DFT results

r2SCAN run on Mg4Ag2Au3 (C2/m, monoclinic) finished: states at Fermi level with spin-orbit coupling = 0.28 per eV per atom
r2SCAN run on LaAu4Sn12 (Im-3) finished: states at Fermi level with spin-orbit coupling = 0.32 per eV per atom
r2SCAN run on Fe4PdPt3 (Pmmm) finished: states at Fermi level with spin-orbit coupling = 0.61 per eV per atom
r2SCAN run on Zr2CoPTe (P63/mmc, hexagonal) finished: states at Fermi level with spin-orbit coupling = 0.36 per eV per atom
r2SCAN run on WCr2Ga (P4/mmm, tetragonal) finished: states at Fermi level with spin-orbit coupling = 0.18 per eV per atom
r2SCAN run on La2Rh5SnB2 (P4/mbm, tetragonal) finished: states at Fermi level with spin-orbit coupling = 0.32 per eV per atom
r2SCAN+rVV10 run on Ba5IrSb2 (Pnma, orthorhombic) finished: states at Fermi level with spin-orbit coupling = 0.20 per eV per atom
r2SCAN run on La2NiIr4Ge3 (P-4m2) finished: states at Fermi level with spin-orbit coupling = 0.55 per eV per atom
r2SCAN run on HfMn2Al10 (Cmcm, orthorhombic) finished: states at Fermi level with spin-orbit coupling = 0.48 per eV per atom, cohesive energy with spin-orbit coupling = 3.94 eV/atom
r2SCAN+rVV10 run on V2WTe6 (C2/m, monoclinic) finished: states at Fermi level with spin-orbit coupling = 0.17 per eV per atom
r2SCAN run on Mg3Hg (R32, rhombohedral) finished: states at Fermi level with spin-orbit coupling = 0.36 per eV per atom
r2SCAN run on La2RhIrIn4 (Amm2, orthorhombic) finished: states at Fermi level with spin-orbit coupling = 0.43 per eV per atom
r2SCAN run on Ca2Au4Al3 (Cmce, orthorhombic) finished: states at Fermi level with spin-orbit coupling = 0.37 per eV per atom
r2SCAN run on CoIr6Pt (C2/m, monoclinic) finished: states at Fermi level with spin-orbit coupling = 0.94 per eV per atom, cohesive energy with spin-orbit coupling = 5.98 eV/atom
r2SCAN run on La6Zn5Sb (Cmmm, orthorhombic) finished: states at Fermi level with spin-orbit coupling = 0.84 per eV per atom
r2SCAN run on Ta3V2W (Cmmm, orthorhombic) finished: states at Fermi level with spin-orbit coupling = 0.88 per eV per atom, cohesive energy with spin-orbit coupling = 6.61 eV/atom
r2SCAN run on Mg5Pd4Au (P4/mmm, tetragonal) finished: states at Fermi level with spin-orbit coupling = 0.36 per eV per atom
r2SCAN+rVV10 run on Rb2CuTe2 (C2/m, monoclinic) finished: states at Fermi level with spin-orbit coupling = 0.33 per eV per atom
r2SCAN run on Ca2Au2In3Al (Cm, monoclinic) finished: states at Fermi level with spin-orbit coupling = 0.29 per eV per atom
r2SCAN run on Ra2AmOsO6 (Fm-3m, cubic) finished: states at Fermi level with spin-orbit coupling = 0.10 per eV per atom
r2SCAN run on Sc2Hf2Rh3 (R-3m, rhombohedral) finished: states at Fermi level with spin-orbit coupling = 0.38 per eV per atom, cohesive energy with spin-orbit coupling = 5.99 eV/atom
r2SCAN+rVV10 run on Pd2SbTe2 (P63/mmc, hexagonal) finished: states at Fermi level with spin-orbit coupling = 0.43 per eV per atom
r2SCAN run on Cu5Te2Se2 (C2/m, monoclinic) finished: states at Fermi level with spin-orbit coupling = 0.63 per eV per atom
r2SCAN run on ScAuGe (P63mc, hexagonal) finished: states at Fermi level with spin-orbit coupling = 0.14 per eV per atom